Calculated properties

compound	space group	system	functional	remark	result	expt.
tetragonal LaAgTa2O7	No. 119	-	DFT-HSE06	-	theoretical band gap 3.0 eV	-
monoclinic AgBi2S3F	No. 11	-	DFT-r2SCAN	-	energy above hull 48 meV/atom; cohesive energy 3.19 eV/atom; density 6.97 g/cm³; formation energy with spin-orbit coupling -0.639 eV/atom	-
triclinic C10H15Cl2N3Zn	No. 2	-	r2SCAN+rVV10	-	electrons per atom (filled shells, C 2p) 2.9; band centre from the valence band top (filled shells, C 2p) -5.11 eV; electrons per atom (filled shells, Cl 3p) 5.7; band centre from the valence band top (filled shells, Cl 3p) -1.21 eV	-
monoclinic C13H10BrNO	No. 4	-	DFT-r2SCAN	-	r2SCAN gap without the coupling 2.38 eV	-
tetragonal YPd9Ga2	No. 123	-	DFT-r2SCAN	-	wavelength (dip in reflectance) 610 nm; reflectance (dip in reflectance) 55 %	-
GaN (10-10)/NbN interface	-	-	r2SCAN with HSE06 band edges	this method failed its lab check	electron barrier 1.05 eV; hole barrier 2.10 eV	-
Zr3Ni2Ru	P4/mmm	-	DFT-r2SCAN	-	formation energy -0.4 eV/atom	-
monoclinic Pd8InSb2	No. 12	-	DFT-r2SCAN	-	plasma frequency 4.52 eV; rms Fermi velocity 6.02 ×10⁵ m/s; resistivity times mean free path 15.3 ×10⁻¹⁶ Ω m²; lowest plasma frequency 4.00 eV; highest plasma frequency 4.86 eV; resistivity times mean free path along best axis 13.2 ×10⁻¹⁶ Ω m²	-
VTaC	P21/m	on the lattice of TiTaC	vdW-DF2	-	theoretical band gap 0.0 eV	-
orthorhombic WRuIrCo	No. 47	-	DFT-PBEsol	-	Poisson's ratio (Hill average) 0.251; longitudinal speed of sound in a polycrystal 6.050 km/s; transverse speed of sound in a polycrystal 3.490 km/s; elastic Debye temperature 488.1 K	-
rhombohedral Ta2ZnGa3	No. 166	-	DFT-PBEsol	without LO-TO splitting	highest zone-center phonon 347 cm-1	-
HfZrIr4Ga2	Cmmm	-	SevenNet-l3i5 (machine-learned potential)	-	volume 16 Å³/atom	-
tetragonal Sc5Ir4Si10(110) surface	No. 127	outermost layer 2 Sc, subsurface 2 Si	DFT-r2SCAN	-	work function 3.5 eV	-
WPd6In	P4/mmm	-	DFT-r2SCAN	-	log moment slope with log volume 3.95; hydrostatic bulk modulus 189 GPa	-
SrMg4Ag	Pmma	(211) surface	DFT-r2SCAN	-	work function 3.4 eV	-
trigonal ZrMo2O8	No. 164	holes	r2SCAN with spin–orbit coupling	-	Seebeck coefficient at 900 K (doping 1e+18 per cm³) 890 μV/K; Seebeck coefficient at 900 K (doping 1e+19 per cm³) 691 μV/K; Seebeck coefficient at 900 K (doping 1e+20 per cm³) 493 μV/K; Seebeck coefficient at 900 K (doping 1e+21 per cm³) 296 μV/K	-
monoclinic LiMnS2	No. 12	-	DFT-r2SCAN	the magnetic order is undecided	largest atomic moment 3.60 μB; magnetisation 0.00 T; size of the spin polarisation at Fermi level 0.00 %	-
orthorhombic V2CrSi	No. 40	-	DFT-r2SCAN	-	elastic constant (C11) 403 GPa; elastic constant (C12) 132 GPa; elastic constant (C13) 131 GPa; elastic constant (C22) 404 GPa; elastic constant (C23) 158 GPa; elastic constant (C33) 406 GPa	-
orthorhombic CsRb4I2Cl3	No. 71	-	DFT (LDA)	-	volume 39 Å³/atom	-
triclinic hilgardite (Ca2B5O9Cl·H2O)	No. 1	-	DFT-r2SCAN	-	bulk modulus 88 GPa	-
orthorhombic Ba4RhSbO8	No. 65	Sb_i	r2SCAN with HSE06 band edges	further charges may be stable	unpaired electrons (charge +3) 0.00; unpaired electrons (charge +2) 1	-
trigonal Nb3TeBr7	No. 156	-	r2SCAN+D3(BJ)	-	formation energy -1.2 eV/atom	-
orthorhombic Ag(AsF6)F	No. 74	-	DFT-r2SCAN	-	elastic constant (C11) 49.3 GPa; elastic constant (C12) 6.0 GPa; elastic constant (C13) 3.5 GPa; elastic constant (C22) 42.1 GPa; elastic constant (C23) 13.5 GPa; elastic constant (C33) 9.0 GPa	-
hexagonal Ti3IrPtIn3	No. 174	-	DFT-r2SCAN	-	density 10.2 g/cm³	-
cubic CoZnSb	No. 216	-	DFT-r2SCAN	-	elastic constant (C11) 174 GPa; elastic constant (C12) 95.0 GPa; elastic constant (C44) 46.9 GPa	-
HfSnS3Te	P3m1	-	vdW-DF3-opt2	-	density of states within about 0.2 eV of the Fermi level 0.356 states/eV per atom	-
zinc-blende GaP	F-43m	-	DFT-r2SCAN	-	bulk modulus 88 GPa	bulk modulus 88.7 GPa (zincblende)
tetragonal CaV4O9	No. 85	-	PBEsol+U	-	strongest infrared line 545 cm-1; strongest infrared line's intensity 5109 km/mol; total infrared intensity 9618 km/mol; highest polar longitudinal frequency 1059 cm-1	-
Sr3MnN3	Cmcm	-	r2SCAN shifted to the HSE06 gap	-	theoretical onset above band gap 0.44 eV; onset of direct absorption at 10 per μm 2.38 eV; direct absorption at 589 nm 7.4 per μm; efficiency of an ideal solar cell 0.5 μm thick by direct absorption 19.1 %	-
L10 MnPd(212) surface	-	-	DFT-r2SCAN	-	surface energy 1.9 J/m2	-
SrSiO3	P-1	at 300 K	DFT-r2SCAN	-	frequency below which heat is carried in 100 nm grains (50%) 54 cm-1; frequency below which heat is carried in 100 nm grains (90%) 171 cm-1	-
InRu2O6	P-3m1	(20-21) surface, ending in 4 O over Ru2O2	DFT-r2SCAN	-	tensile surface stress averaged over directions 0.5 N/m	-